Calculated properties

According to r2SCAN+rVV10 shifted to the HSE06 gap, CdTbFrSe3 (Cmcm) has a zero-frequency electronic refractive index of 2.33, a high-frequency dielectric constant of 5.42, a refractive index at 589 nm of 2.48, an optical birefringence (λ → ∞) of 0.117, a birefringence at 589 nm of 0.152 and an Abbe number of 11. According to r2SCAN shifted to the HSE06 gap + SOC, BiAlO3 (Pmc21) has a zero-frequency electronic refractive index of 2.27, a high-frequency dielectric constant of 5.16, a refractive index at 589 nm of 2.36, an optical birefringence (λ → ∞) of 0.167, a birefringence at 589 nm of 0.194 and an Abbe number of 19. According to r2SCAN shifted to the HSE06 gap, yttrium oxyorthogermanate (Pnma) has a zero-frequency electronic refractive index of 1.87, a high-frequency dielectric constant of 3.50, a refractive index at 589 nm of 1.90, an optical birefringence (λ → ∞) of 0.017, a birefringence at 589 nm of 0.018 and an Abbe number of 49. In experiments on Y2GeO5 (phase not stated), the refractive index is 1.848. According to r2SCAN shifted to the HSE06 gap, AmKO3 (Pm-3m) has a zero-frequency electronic refractive index of 2.36, a high-frequency dielectric constant of 5.58, a refractive index at 589 nm of 2.57, a photon energy at which the direct absorption coefficient reaches 1 μm⁻¹ of 2.63 eV, a calculated E_onset − E_g of 0.11 eV and a photon energy at which the direct absorption coefficient reaches 10 μm⁻¹ of 2.77 eV. According to r2SCAN+rVV10 shifted to the HSE06 gap, CdCeNa2Se4 (P2/m) has a zero-frequency electronic refractive index of 2.64, a high-frequency dielectric constant of 6.98, a refractive index at 589 nm of 2.97, an optical birefringence (λ → ∞) of 0.264, a birefringence at 589 nm of 0.206 and a photon energy at which the direct absorption coefficient reaches 1 μm⁻¹ of 1.59 eV. According to r2SCAN shifted to the HSE06 gap + SOC, NaH2I (Pmmn) has a zero-frequency electronic refractive index of 1.65, a high-frequency dielectric constant of 2.73, a refractive index at 589 nm of 1.69, an optical birefringence (λ → ∞) of 0.064, a birefringence at 589 nm of 0.070 and an Abbe number of 26. According to r2SCAN shifted to the HSE06 gap, lutetium oxyselenide (P-3m1) has a zero-frequency electronic refractive index of 2.29, a high-frequency dielectric constant of 5.25, a refractive index at 589 nm of 2.36, an optical birefringence (λ → ∞) of 0.032, a birefringence at 589 nm of 0.033 and an Abbe number of 25. According to r2SCAN shifted to the HSE06 gap + SOC, CdPb2S3 (Imm2) has a zero-frequency electronic refractive index of 3.50, a high-frequency dielectric constant of 12.3, a refractive index at 589 nm of 4.25, an optical birefringence (λ → ∞) of 0.196, a birefringence at 589 nm of 0.134 and a photon energy at which the direct absorption coefficient reaches 1 μm⁻¹ of 1.08 eV. According to r2SCAN+rVV10 shifted to the HSE06 gap, C2H30MgO18S2 (R-3) has a zero-frequency electronic refractive index of 1.44, a high-frequency dielectric constant of 2.08, a refractive index at 589 nm of 1.45, an optical birefringence (λ → ∞) of 0.003, a birefringence at 589 nm of 0.003 and an Abbe number of 81. At the r2SCAN+rVV10 shifted to the HSE06 gap level, EuBr2·6H2O (P321) shows a zero-frequency electronic refractive index of 1.58, a high-frequency dielectric constant of 2.50, a refractive index at 589 nm of 1.60, an optical birefringence (λ → ∞) of 0.049, a birefringence at 589 nm of 0.050 and a photon energy at which the direct absorption coefficient reaches 1 μm⁻¹ of 4.32 eV. At the r2SCAN+rVV10 shifted to the HSE06 gap level, RbNaPuCl6 (P-31c) shows a zero-frequency electronic refractive index of 1.65, a high-frequency dielectric constant of 2.72, a refractive index at 589 nm of 1.68, an optical birefringence (λ → ∞) of 0.035, a birefringence at 589 nm of 0.044 and an Abbe number of 26. According to r2SCAN shifted to the HSE06 gap, Sr4Pd4O11 (Pm) has a zero-frequency electronic refractive index of 3.72, a high-frequency dielectric constant of 13.8, a refractive index at 589 nm of 4.36, an optical birefringence (λ → ∞) of 0.267, a birefringence at 589 nm of 0.406 and a photon energy at which the direct absorption coefficient reaches 1 μm⁻¹ of 1.18 eV. According to r2SCAN+rVV10 shifted to the HSE06 gap, C18H48Ge4Si (R3) has a zero-frequency electronic refractive index of 1.69, a high-frequency dielectric constant of 2.87, a refractive index at 589 nm of 1.72, an optical birefringence (λ → ∞) of 0.003, a birefringence at 589 nm of 0.004 and an Abbe number of 35. According to r2SCAN+rVV10 shifted to the HSE06 gap, Tl2RbFrCl8 (I-4) has a zero-frequency electronic refractive index of 1.74, a high-frequency dielectric constant of 3.04, a refractive index at 589 nm of 1.79, an optical birefringence (λ → ∞) of 0.016, a birefringence at 589 nm of 0.018 and an Abbe number of 21. According to r2SCAN+rVV10 shifted to the HSE06 gap, Si3PH9 (P21/c) has a zero-frequency electronic refractive index of 1.81, a high-frequency dielectric constant of 3.29, a refractive index at 589 nm of 1.86, an optical birefringence (λ → ∞) of 0.054, a birefringence at 589 nm of 0.060 and an Abbe number of 26. At the r2SCAN shifted to the HSE06 gap level, Li6AtBr5 (C2/m) shows a zero-frequency electronic refractive index of 1.88, a high-frequency dielectric constant of 3.55, a refractive index at 589 nm of 1.93, an optical birefringence (λ → ∞) of 0.002, a birefringence at 589 nm of 0.002 and an Abbe number of 31. According to r2SCAN+rVV10 shifted to the HSE06 gap, SrN2H6Br2 (C2/m) has a zero-frequency electronic refractive index of 1.59, a high-frequency dielectric constant of 2.54, a refractive index at 589 nm of 1.61, an optical birefringence (λ → ∞) of 0.066, a birefringence at 589 nm of 0.070 and an Abbe number of 41. At the r2SCAN shifted to the HSE06 gap level, NaMoO6P (P2_1/c) shows a zero-frequency electronic refractive index of 1.87, a high-frequency dielectric constant of 3.51, a refractive index at 589 nm of 1.92, an optical birefringence (λ → ∞) of 0.095, a birefringence at 589 nm of 0.098 and an Abbe number of 25. According to r2SCAN+rVV10 shifted to the HSE06 gap, C17H11Cl2N3O (P-1) has a zero-frequency electronic refractive index of 1.88, a high-frequency dielectric constant of 3.53, a refractive index at 589 nm of 2.00, an optical birefringence (λ → ∞) of 0.499, a birefringence at 589 nm of 0.692 and a photon energy at which the direct absorption coefficient reaches 1 μm⁻¹ of 3.19 eV. At the r2SCAN+rVV10 shifted to the HSE06 gap level, RuRbCs2Cl6 (Fm-3m) shows a zero-frequency electronic refractive index of 1.75, a high-frequency dielectric constant of 3.08, a refractive index at 589 nm of 1.87, a photon energy at which the direct absorption coefficient reaches 1 μm⁻¹ of 2.21 eV, a calculated E_onset − E_g of 0.14 eV and a photon energy at which the direct absorption coefficient reaches 10 μm⁻¹ of 2.33 eV. According to r2SCAN shifted to the HSE06 gap, HgSbF6 (P4_2/mcm) has a zero-frequency electronic refractive index of 1.98, a high-frequency dielectric constant of 3.92, an optical birefringence (λ → ∞) of 0.300, a birefringence at 589 nm of 0.816, a photon energy at which the direct absorption coefficient reaches 1 μm⁻¹ of 1.52 eV and a calculated E_onset − E_g of 0.42 eV. According to r2SCAN+U shifted to the HSE06 gap, Co3Cr3Sb2O16 (P1) has a zero-frequency electronic refractive index of 2.43, a high-frequency dielectric constant of 5.88, a refractive index at 589 nm of 2.76, an optical birefringence (λ → ∞) of 0.374, a birefringence at 589 nm of 0.678 and a photon energy at which the direct absorption coefficient reaches 1 μm⁻¹ of 2.19 eV. According to r2SCAN shifted to the HSE06 gap + SOC, NpAlBaO6 (P312) has a zero-frequency electronic refractive index of 2.00, a high-frequency dielectric constant of 4.01, a refractive index at 589 nm of 2.09, an optical birefringence (λ → ∞) of 0.123, a birefringence at 589 nm of 0.151 and a photon energy at which the direct absorption coefficient reaches 1 μm⁻¹ of 2.67 eV. At the r2SCAN+rVV10 shifted to the HSE06 gap level, SnP2O6F2 (P-3) shows a zero-frequency electronic refractive index of 1.56, a high-frequency dielectric constant of 2.43, a refractive index at 589 nm of 1.57, an optical birefringence (λ → ∞) of 0.038, a birefringence at 589 nm of 0.040 and an Abbe number of 78.